Simulation summary

Ta4Cr3C7 (R3), Ti substituting for Ta (site 1 of 2), 1 in 8 by r2SCAN -> spin polarization near the Fermi level 24.74 %, largest on-site spin moment 2.344 μB